crystal; symmetry; method; result
O8PdS2; C2/m; r²SCAN+rVV10; "average on-site harmonic force constant for palladium 596 N/m; average on-site harmonic force constant for sulfur 1089 N/m; average on-site harmonic force constant for oxygen 359 N/m"
Ag2HgSe2SnTe2; C2; r²SCAN+rVV10; "average on-site harmonic force constant for silver 53 N/m; average on-site harmonic force constant for mercury 58 N/m; average on-site harmonic force constant for tin 157 N/m; average on-site harmonic force constant for tellurium 105 N/m; average on-site harmonic force constant for selenium 108 N/m"
AsCaLi; Pnma; DFT-r2SCAN; "average on-site harmonic force constant for lithium 48 N/m; average on-site harmonic force constant for calcium 75 N/m; average on-site harmonic force constant for arsenic 88 N/m"
P2S6Ti; Fdd2; DFT-r2SCAN; "average on-site harmonic force constant for titanium 184 N/m; average on-site harmonic force constant for phosphorus 374 N/m; average on-site harmonic force constant for sulfur 159 N/m"